First-principles data

O3-type NaCrS2 [R-3m] by a test of r2SCAN's magnetic order (no splitting calculated) -> HSE06-calculated average altermagnetic (AM) splitting of opposite-spin bands 0.000 eV
Ni3Pa2O8 [C2/m] by a test of r2SCAN+U's magnetic order (no splitting calculated) (remark: not an altermagnet) -> HSE06-calculated average altermagnetic (AM) splitting of opposite-spin bands 0.000 eV